Simulation summary

Q: What does r2SCAN meta-GGA give for Hf3TaC4 (R-3m)?
A: The spectral reflectance R(λ) at 450 nm is 38 %, the spectral reflectance R(λ) at 550 nm is 39 %, the spectral reflectance R(λ) at 633 nm is 36 % and the spectral reflectance R(λ) at 650 nm is 35 %.